Calculated properties

Task: estimate the r2SCAN + SOC result for mobile electrons in K(HF)(H2PO4) (P21/c, #14).
Answer: Seebeck coefficient S at T = 300 K and doping concentration 1e+18 cm⁻³ -413 μV/K, Seebeck coefficient S at T = 300 K and doping concentration 1e+19 cm⁻³ -219 μV/K and Seebeck coefficient S at T = 300 K and doping concentration 1e+20 cm⁻³ -71 μV/K